With r2SCAN, we obtain for Al2V5C3 in R-3m, no. 166 a r2SCAN resistivity of a square wire of width 8 nm at room temperature, including any spin-orbit correction of 26.1 μΩ·cm, a Drude relaxation time at room temperature (r2SCAN, with any spin-orbit correction) of 17.4 fs, a phonon contribution to the resistivity at 77 K from Ziman's formula with the r2SCAN functional and any spin-orbit coupling (SOC) correction of 1.27 μΩ·cm, a r²SCAN intraband plasma frequency with spin-orbit coupling correction, if any of 3.46 eV, a (1/ρ)(dρ/dT) of the phonon-limited resistivity at room temperature in r2SCAN with any SOC correction of 0.480 % per K and an electrical resistivity anisotropy ratio (max/min) of 7.83.

Calculations on Sc3B4Se in P-6m2, no. 187 (spin-orbit: if heavy) with r2SCAN yield a r2SCAN resistivity of a square wire of width 8 nm at room temperature, including any spin-orbit correction of 22.5 μΩ·cm.

Calculations on La3Li2Se4 in R-3m, no. 166 (spin-orbit: if heavy) with r2SCAN yield a r2SCAN resistivity of a square wire of width 8 nm at room temperature, including any spin-orbit correction of 60.1 μΩ·cm.

Calculations on Sc8N5 in R-3m with r2SCAN yield a r2SCAN resistivity of a square wire of width 8 nm at room temperature, including any spin-orbit correction of 36.6 μΩ·cm, a Drude relaxation time at room temperature (r2SCAN, with any spin-orbit correction) of 15.0 fs, a phonon contribution to the resistivity at 77 K from Ziman's formula with the r2SCAN functional and any spin-orbit coupling (SOC) correction of 1.99 μΩ·cm, a r²SCAN intraband plasma frequency with spin-orbit coupling correction, if any of 3.06 eV, a (1/ρ)(dρ/dT) of the phonon-limited resistivity at room temperature in r2SCAN with any SOC correction of 0.451 % per K and a ρ_max/ρ_min over directions (r2SCAN, SOC-corrected where applicable) of 9.85.